DFT results

1. cubic Rb2GeBr6 (Fm-3m): a learned potential, harmonic, on a structure that the potential relaxed and DFT didn't first phononic band gap edge ratio from a machine-learned interatomic potential (upper/lower, 1 when there is no gap) 1.29, zero-point energy from a machine-learned potential 19.6 meV atom⁻¹, vibrational entropy at 298 K from a machine-learning potential 423.0 J/(mol K)
2. triclinic Zr3Y2O9 (P1): a learned potential, harmonic, on a structure that the potential relaxed and DFT didn't first phononic band gap edge ratio from a machine-learned interatomic potential (upper/lower, 1 when there is no gap) 1, zero-point energy from a machine-learned potential 67.0 meV atom⁻¹, vibrational entropy at 298 K from a machine-learning potential 256 J/(mol K)